r2SCAN meta-GGA run on sodium electro-sodalite (Na4Al3Si3O12) (remark: without LO-TO splitting) finished: highest Γ-point phonon frequency = 1070 1/cm